[r2SCAN+rVV10] C3H4BrCdN3S (P21/c): elastic constant C44 = 11.6 GPa, elastic constant C55 = 6.6 GPa, elastic constant C66 = 0.3 GPa, elastic constant C15 = 6.2 GPa, elastic constant C25 = 3.2 GPa, elastic constant C35 = 2.5 GPa
[r2SCAN+rVV10] C12H18N8O6 (P-1): elastic constant C44 = 5.1 GPa, elastic constant C55 = 6.6 GPa, elastic constant C66 = 11.7 GPa, elastic constant C14 = -0.2 GPa, elastic constant C15 = 3.8 GPa, elastic constant C16 = -7.2 GPa
[DFT-r2SCAN] Sc7Al3 (Immm): elastic constant C11 = 131 GPa, elastic constant C12 = 36.5 GPa, elastic constant C13 = 50.4 GPa, elastic constant C22 = 136 GPa, elastic constant C23 = 21.0 GPa, elastic constant C33 = 151 GPa
[DFT-r2SCAN] Sc3MgGa2 (P-3m1): elastic constant C11 = 153 GPa, elastic constant C12 = 46.2 GPa, elastic constant C13 = 21.4 GPa, elastic constant C33 = 168 GPa, elastic constant C44 = 32.3 GPa, elastic constant C14 = -25.0 GPa
[DFT-r2SCAN] YFeC2 (Amm2): elastic constant C44 = 120 GPa, elastic constant C55 = 70.6 GPa, elastic constant C66 = 77.4 GPa
[DFT-r2SCAN] ScMoB2 (Amm2): elastic constant C11 = 473 GPa, elastic constant C12 = 110 GPa, elastic constant C13 = 115 GPa, elastic constant C22 = 433 GPa, elastic constant C23 = 116 GPa, elastic constant C33 = 294 GPa
[DFT-r2SCAN] Sc2Zn3 (Cmcm): elastic constant C44 = 68.7 GPa, elastic constant C55 = 61.5 GPa, elastic constant C66 = 36.7 GPa
[r2SCAN+rVV10] BaGeP (P21/m): elastic constant C46 = 0.0 GPa
[DFT-r2SCAN] V4Ga5Al (P4/m): elastic constant C11 = 219 GPa, elastic constant C12 = 76.4 GPa, elastic constant C13 = 71.6 GPa, elastic constant C33 = 225 GPa, elastic constant C44 = 97.1 GPa, elastic constant C66 = 66.9 GPa
[r2SCAN+U] Ca3LaMn4O12 (Pm): elastic constant C11 = 307 GPa, elastic constant C12 = 146 GPa, elastic constant C13 = 114 GPa, elastic constant C22 = 287 GPa, elastic constant C23 = 122 GPa, elastic constant C33 = 293 GPa
[DFT-r2SCAN] BiPd3O6 (Cmmm): elastic constant C44 = 44.4 GPa, elastic constant C55 = 47.5 GPa, elastic constant C66 = 84.2 GPa
[r2SCAN+U] calcium manganate (CaMnO3) (P6322): elastic constant C11 = 174 GPa, elastic constant C12 = 86.0 GPa, elastic constant C13 = 54.9 GPa, elastic constant C33 = 321 GPa, elastic constant C44 = 55.4 GPa
[DFT-r2SCAN] Cu6TaNbS8 (P-4m2): elastic constant C11 = 76.9 GPa, elastic constant C12 = 36.7 GPa, elastic constant C13 = 14.8 GPa, elastic constant C33 = 99.0 GPa, elastic constant C44 = 20.1 GPa, elastic constant C66 = 42.1 GPa
[r2SCAN+rVV10] RuBi4Br2 (C2/m): elastic constant C44 = 1.7 GPa, elastic constant C55 = 1.7 GPa, elastic constant C66 = 1.7 GPa, elastic constant C15 = 3.2 GPa, elastic constant C25 = 0.4 GPa, elastic constant C35 = -2.7 GPa
[DFT-r2SCAN] V2CuAl (P21/m): elastic constant C11 = 247 GPa, elastic constant C12 = 155 GPa, elastic constant C13 = 69.5 GPa, elastic constant C22 = 233 GPa, elastic constant C23 = 117 GPa, elastic constant C33 = 304 GPa
[DFT-r2SCAN] LaYS3 (P21/m): elastic constant C11 = 124 GPa, elastic constant C12 = 49.6 GPa, elastic constant C13 = 51.6 GPa, elastic constant C22 = 146 GPa, elastic constant C23 = 52.8 GPa, elastic constant C33 = 123 GPa
[DFT-r2SCAN] ScMgRh4Al2 (P4/mmm): elastic constant C11 = 301 GPa, elastic constant C12 = 117 GPa, elastic constant C13 = 109 GPa, elastic constant C33 = 310 GPa, elastic constant C44 = 89.5 GPa, elastic constant C66 = 103 GPa
[r2SCAN+U] NiTiF6 (R-3): elastic constant C11 = 59.0 GPa, elastic constant C12 = -21.9 GPa, elastic constant C13 = 21.9 GPa, elastic constant C33 = 94.1 GPa, elastic constant C44 = 50.9 GPa, elastic constant C14 = -23.6 GPa
[DFT-r2SCAN] Sr2P4O12·6H2O (P-1): elastic constant C44 = 21.7 GPa, elastic constant C55 = 21.4 GPa, elastic constant C66 = 22.7 GPa, elastic constant C14 = 1.0 GPa, elastic constant C15 = -4.5 GPa, elastic constant C16 = 2.8 GPa
[DFT-r2SCAN] HfTi2NiPd3As4 (Pm): elastic constant C44 = 61.2 GPa, elastic constant C55 = 58.3 GPa, elastic constant C66 = 73.3 GPa, elastic constant C15 = 1.7 GPa, elastic constant C25 = -1.4 GPa, elastic constant C35 = 5.7 GPa
[DFT-r2SCAN] MoCrRh6 (P4/mmm): elastic constant C11 = 500 GPa, elastic constant C12 = 98.6 GPa, elastic constant C13 = 183 GPa, elastic constant C33 = 426 GPa, elastic constant C44 = 197 GPa, elastic constant C66 = 115 GPa
[DFT-r2SCAN] TiNbMo6 (P4/mmm): elastic constant C11 = 357 GPa, elastic constant C12 = 213 GPa, elastic constant C13 = 149 GPa, elastic constant C33 = 422 GPa, elastic constant C44 = 71.0 GPa, elastic constant C66 = 135 GPa
[r2SCAN+rVV10] Ti2CBi (Pmmn): elastic constant C44 = 21.1 GPa, elastic constant C66 = 72.0 GPa
[r2SCAN+rVV10 and r2SCAN] Sb2O2(SO4) (P21212): elastic constant C44 = 9.3 GPa, elastic constant C55 = 16.1 GPa, elastic constant C66 = 31.4 GPa
[r2SCAN+rVV10] MgHfSe3 (Cmc21) (remark: elastically unstable): elastic constant C44 = -4.9 GPa, elastic constant C55 = 28.8 GPa, elastic constant C66 = 12.5 GPa
[DFT-r2SCAN] MgAl2S4 (Fd-3m): elastic constant C11 = 115 GPa, elastic constant C12 = 73.6 GPa, elastic constant C44 = 61.2 GPa
[r2SCAN+rVV10 and r2SCAN] W2SeS3 (Pm): elastic constant C44 = 14.6 GPa, elastic constant C55 = 15.0 GPa, elastic constant C66 = 93.1 GPa, elastic constant C15 = 3.8 GPa, elastic constant C25 = -3.6 GPa, elastic constant C35 = 0.1 GPa
[r2SCAN+U] Sr2Mn(OH)6 (P21/c): elastic constant C46 = 1.5 GPa
[r2SCAN+rVV10] C12H16K2N12O16Zn (C2/m): elastic constant C46 = 0.5 GPa
[DFT-r2SCAN] Zr2Cu5Zn12 (R-3m): elastic constant C11 = 212 GPa, elastic constant C12 = 90.9 GPa, elastic constant C13 = 69.7 GPa, elastic constant C33 = 222 GPa, elastic constant C44 = 57.5 GPa, elastic constant C14 = -2.7 GPa
[DFT-r2SCAN] NiAu2Zn (P4/mmm): elastic constant C11 = 218 GPa, elastic constant C12 = 125 GPa, elastic constant C13 = 145 GPa, elastic constant C33 = 190 GPa, elastic constant C44 = 75.7 GPa, elastic constant C66 = 34.8 GPa
[DFT-r2SCAN] Ca2AgTeO6 (P1): elastic constant C11 = 197 GPa, elastic constant C12 = 97.9 GPa, elastic constant C13 = 94.1 GPa, elastic constant C22 = 155 GPa, elastic constant C23 = 72.0 GPa, elastic constant C33 = 130 GPa